{"compound": "CsBF4 (cesium tetrafluoroborate)", "space_group": "No. 141", "method": "r2SCAN0", "conventional cell volume [Å³]": 405.1, "number of formula units Z": 4}
{"compound": "Ta3Mo3N4", "space_group": "P4mm", "method": "DFT (PBE)", "conventional cell volume (Z = 1) [Å³]": 117.3, "volume per atom [Å³]": 11.73}